formula, symmetry, method, remark, result
SrAg2SiSeS3, P1, r2SCAN, signs depend on the cell's orientation, piezoelectric charge coefficient d31 3.2 pC/N; piezoelectric charge coefficient d32 -4.5 pC/N; piezoelectric charge coefficient d33 0.1 pC/N; piezoelectric charge coefficient d34 -12.9 pC/N; piezoelectric charge coefficient d35 6.6 pC/N; piezoelectric charge coefficient d36 -0.4 pC/N
V3S5, P1, r2SCAN+U and PBEsol+U, signs depend on the cell's orientation, piezoelectric charge coefficient d21 0.3 pC/N; piezoelectric charge coefficient d22 -12.9 pC/N; piezoelectric charge coefficient d23 3.7 pC/N; piezoelectric charge coefficient d24 4.3 pC/N; piezoelectric charge coefficient d25 -1.9 pC/N; piezoelectric charge coefficient d26 -2.0 pC/N
FeIn2TeSe3, P1, r2SCAN+rVV10 and PBEsol+U, signs depend on the cell's orientation, piezoelectric charge coefficient d31 -1.7 pC/N; piezoelectric charge coefficient d32 0.8 pC/N; piezoelectric charge coefficient d33 0.5 pC/N; piezoelectric charge coefficient d34 -0.7 pC/N; piezoelectric charge coefficient d35 -1.5 pC/N; piezoelectric charge coefficient d36 7.4 pC/N
defect chalcopyrite cobalt thiogallate, -, r2SCAN and PBEsol+U, signs depend on the cell's orientation, piezoelectric charge coefficient d14 0.1 pC/N; piezoelectric charge coefficient d15 2.1 pC/N; piezoelectric charge coefficient d31 1.0 pC/N; piezoelectric charge coefficient d36 -1.2 pC/N
Al4C2SeS, I-4, r2SCAN, signs depend on the cell's orientation, piezoelectric charge coefficient d14 0.8 pC/N; piezoelectric charge coefficient d15 -0.2 pC/N; piezoelectric charge coefficient d31 -0.4 pC/N; piezoelectric charge coefficient d36 2.3 pC/N
AgInAl4Se8, C2, r2SCAN+rVV10 and r2SCAN, signs depend on the cell's orientation, piezoelectric charge coefficient d14 -2.0 pC/N; piezoelectric charge coefficient d16 5.4 pC/N; piezoelectric charge coefficient d21 4.5 pC/N; piezoelectric charge coefficient d22 -3.4 pC/N; piezoelectric charge coefficient d23 -1.5 pC/N; piezoelectric charge coefficient d25 -3.5 pC/N
ordered Hg0.5Zn0.5Te, Pmn21, r2SCAN+rVV10 and r2SCAN, signs depend on the cell's orientation, piezoelectric charge coefficient d15 -0.6 pC/N; piezoelectric charge coefficient d24 3.5 pC/N; piezoelectric charge coefficient d31 -2.3 pC/N; piezoelectric charge coefficient d32 -0.3 pC/N; piezoelectric charge coefficient d33 2.5 pC/N
Sb6O7(SO4)2, Ccc2, r2SCAN, signs depend on the cell's orientation, piezoelectric charge coefficient d15 -16.9 pC/N; piezoelectric charge coefficient d24 -28.6 pC/N; piezoelectric charge coefficient d31 5.4 pC/N; piezoelectric charge coefficient d32 -13.8 pC/N; piezoelectric charge coefficient d33 -15.8 pC/N